Computed values

hexagonal Ag2NiSi (space group No. 194) by LDA → unit cell volume 115.2 Å³, number of formula units Z 2
tetragonal BaCdAu2Ga (space group No. 119) by r²SCAN → cell volume 246.2 Å³, number of formula units Z 2, volume per atom 24.62 Å³
Rb2Sn(PO4)2 (space group P-3) by r²SCAN → conventional cell volume 209.9 Å³, number of formula units Z 1
monoclinic Ag2CdSiSSe3 (space group No. 8) by r²SCAN → unit cell volume 396.4 Å³, number of atoms in the cell 16
Na2Bi2O2SSe (space group P4mm) by OFR2 → unit cell volume 150.2 Å³, number of formula units Z 1
Fe2Ni3Ag (space group P4/mmm) by LDA → cell volume V 67.72 Å³, number of formula units Z 1
orthorhombic PbVO3Cl (space group No. 62) by GGA-PBE → unit cell volume (Z = 4) 420.0 Å³, volume per atom 17.50 Å³
Cs3Ca2USe6 (space group C2/m) by r2SCAN+rVV10 → volume of the unit cell (24 atoms) 783.4 Å³
tetragonal MgTiS3 (space group No. 99) by SevenNet-l3i5+D3(BJ) (machine-learned potential) → unit cell volume (5 atoms) 119.4 Å³
cubic NiFe (space group No. 221) by GGA-PBE → cell volume (2 atoms) 23.34 Å³
orthorhombic WRh (space group No. 62) by r²SCAN → unit cell volume (8 atoms) 117.4 Å³
CrB-type VB by LDA → volume of the unit cell (8 atoms) 69.11 Å³
orthorhombic TaWMo2P4 (space group No. 25) by r²SCAN → conventional cell volume (Z = 1) 118.2 Å³
ZnGeO3 ilmenite by optB88-vdW → cell volume V (hexagonal axes) 309.7 Å³, number of formula units Z 6
GaAlO3 (space group R3c) by MACE-MPA-0 (machine-learned potential) → cell volume V (hexagonal axes, 30 atoms) 279.4 Å³
cubic Cd2HF3 (space group No. 224) by PET-MAD-S 1.6 (machine-learned potential) → unit-cell volume 152.7 Å³, number of formula units Z 2
hexagonal NaGeSi2As3 (space group No. 173) by r²SCAN → volume of the conventional unit cell 309.0 Å³, number of atoms in the cell 14
tetragonal ScAu2 (space group No. 139) by optB86b-vdW → cell volume (Z = 2) 109.2 Å³
monoclinic Ta2W2Cu (space group No. 12) by r2SCAN+SOC → conventional cell volume (Z = 2) 161.0 Å³
cubic Sr2NiO4 (space group No. 227) by r2SCAN+U → conventional cell volume 859.6 Å³, number of formula units Z 8
orthorhombic Ca2CoCuO4 (space group No. 65) by r²SCAN (remark: doubtful) → volume of the unit cell 190.3 Å³, number of atoms in the cell 16
monoclinic Cd4SeSTe2 (space group No. 6) by GGA-PBEsol → volume of the unit cell 241.8 Å³, number of formula units Z 1, volume per atom 30.23 Å³
β-cristobalite SiO2 (space group No. 122) by LDA → unit cell volume 176.7 Å³, number of atoms in the cell 12
tetragonal TaVIr2 (space group No. 139) by SevenNet-l3i5 (machine-learned potential) → volume of the unit cell (8 atoms) 120.8 Å³
CdZn2SSe2 (space group Cm) by LDA → cell volume V (12 atoms) 269.3 Å³
monoclinic ZrS2Br2 (space group No. 12) by PET-OMat-S+D3(BJ) (machine-learned potential) → volume of the unit cell 512.7 Å³, number of formula units Z 4
tetragonal Sc3GaN4 (space group No. 123) by PET-OMat-S (machine-learned potential) → volume of the unit cell 89.52 Å³, number of formula units Z 1
orthorhombic ScZrCo2In (space group No. 65) by LDA → cell volume (20 atoms) 316.8 Å³
Cs2MgCl4 (space group I4/mmm) by r²SCAN → volume of the conventional unit cell (Z = 2) 439.4 Å³
SnGeHfO6 (space group P312) by LAK → unit cell volume 101.8 Å³, number of atoms in the cell 9
2H-SiC (space group No. 186) by Vashishta (force field) → unit-cell volume (Z = 2) 40.69 Å³
AgInAsCl (space group I212121) by PET-OMat-S (machine-learned potential) → volume of the unit cell 482.1 Å³, number of formula units Z 4